Computed values

[PET-MAD-S 1.6 (machine-learned potential)] Hf2MoC2N in Imm2, no. 44: conventional cell volume = 138.0 Å³, number of atoms in the cell = 12
[TM] MgAuP in P4/nmm: conventional cell volume = 104.2 Å³, number of formula units Z = 2
[r2SCAN meta-GGA] karrooite (MgTi2O5) in Cmcm, no. 63: conventional cell volume (32 atoms) = 363.2 Å³
[DFT-LDA] CrRh4CuAl2 in P4/mmm, no. 123: conventional cell volume = 101.4 Å³, number of formula units Z = 1
[DFT (PBEsol)] PdCuSn2 in P-3m1: conventional cell volume (Z = 1) = 75.96 Å³, volume per atom = 18.99 Å³
[GFN1-xTB (tight binding)] PbSi2N4 in Cc, no. 9: conventional cell volume (28 atoms) = 346.4 Å³
[r2SCAN meta-GGA] Co3Pt in P4/mmm, no. 123: conventional cell volume (4 atoms) = 48.60 Å³
[r2SCAN+U] InGaV2O6 in P-1, no. 2: conventional cell volume = 231.0 Å³, number of formula units Z = 2
[r2SCAN+SOC] TaRhPt in Imm2, no. 44: conventional cell volume (Z = 2) = 92.53 Å³
[r2SCAN meta-GGA] BaCdSnTe4 in I-4, no. 82: conventional cell volume = 551.3 Å³, number of atoms in the cell = 14
[DFT (PBEsol)] BaAl2ZrO6 in R32, no. 155: conventional cell volume (hexagonal axes, Z = 3) = 325.0 Å³, volume per atom = 10.83 Å³
[HSE06+D3] Ba2SmInSe5 in Cmc21: conventional cell volume (Z = 4) = 1034 Å³